Simulation summary

compound; symmetry; method; result
Ag2GeTe4; I-42m; r²SCAN+rVV10; unit cell volume (Z = 2) 422.8 Å³
ScZrCoZn; P4mm; r2SCAN; "unit cell volume 69.35 Å³; number of atoms in the cell 4"
Ti2Al; P63/mmc; LDA; unit cell volume (6 atoms) 93.53 Å³
Ti4PtPd; P4/mmm; HSE06; "unit cell volume 94.90 Å³; number of formula units Z 1; volume per atom 15.82 Å³"
In2PdCa; Cmcm; r²SCAN+rVV10; "unit cell volume 357.9 Å³; number of formula units Z 4"
Zn4SSe2Te; Amm2; Stillinger-Weber (force field); unit cell volume (16 atoms) 377.6 Å³
PdPt; P-6m2; PBEsol; "unit cell volume 29.63 Å³; number of atoms in the cell 2"
BiPd2Sm; Fm-3m; r2SCAN; "unit cell volume 336.5 Å³; number of formula units Z 4"
Fe3Ni; Cmmm; vdW-DF-cx; "unit cell volume 88.48 Å³; number of atoms in the cell 8"
YO2; Fm-3m; PBEsol; unit cell volume (Z = 4) 153.6 Å³
AlPt4Sc; I4/mmm; r2SCAN; "unit cell volume 369.1 Å³; number of atoms in the cell 24"
InPt2Sr5; I4/mcm; r2SCAN; "unit cell volume 1057 Å³; number of atoms in the cell 32"
delafossite CuYO2; R-3m; SCAN+rVV10; "unit cell volume (hexagonal axes) 182.3 Å³; number of atoms in the cell 12"
Zn2PtPd3; P4/mmm; r²SCAN+SOC; "unit cell volume 85.61 Å³; number of formula units Z 1"
YLaIn4; F-43m; LDA; unit cell volume (24 atoms) 589.4 Å³
Ti2TaN3; I4/mmm; SOGGA; "unit cell volume (Z = 2) 116.4 Å³; volume per atom 9.697 Å³"
Ni3Pt2CoSi6; P4mm; PBEsol; "unit cell volume (Z = 1) 148.8 Å³; volume per atom 12.40 Å³"
SnAl2S4; Cmcm; MACE-MPA-0 (machine-learned potential); "unit cell volume (28 atoms) 542.3 Å³; volume per atom 19.37 Å³"
anatase HfO2; I41/amd; optB88-vdW; unit cell volume (Z = 4) 170.2 Å³
Zr2CO; R-3m; r2SCAN; "unit cell volume (hexagonal axes, Z = 3) 151.9 Å³; volume per atom 12.66 Å³"
WRuO5; C2/m; r²SCAN+rVV10; unit cell volume (Z = 16) 1584 Å³
AlAgSiTe4; I-4; B1WC; "unit cell volume 412.3 Å³; number of atoms in the cell 14"
Mg2ZnY2Mn; I4mm; PET-OMat-S (machine-learned potential); "unit cell volume 538.5 Å³; number of formula units Z 4; volume per atom 22.44 Å³"
body-centered tetragonal In; -; LDA; unit cell volume (2 atoms) 49.01 Å³
ZrS; P4/nmm; rVV10; unit cell volume (4 atoms) 74.02 Å³
Ti2O(PO4)2·2H2O; P-1; r2SCAN; "unit cell volume (Z = 2) 420.7 Å³; volume per atom 11.07 Å³"
Co2Mn; Cmcm; PET-OMat-S (machine-learned potential); unit cell volume (12 atoms) 125.7 Å³
SrMgZnGa2; I-4m2; WC; "unit cell volume 216.4 Å³; number of atoms in the cell 10"
Li2Ba2US5; C2/m; r2SCAN; unit cell volume (20 atoms) 492.4 Å³
NaTl-type ZnLi; Fd-3m; r2SCAN; "unit cell volume 226.4 Å³; number of atoms in the cell 16"
AgAu2Y3CdMg2; Amm2; MACE-MPA-0 (machine-learned potential); unit cell volume (18 atoms) 419.8 Å³
ZnCdO2; P-4m2; PBE+D3(BJ); "unit cell volume 56.81 Å³; number of atoms in the cell 4"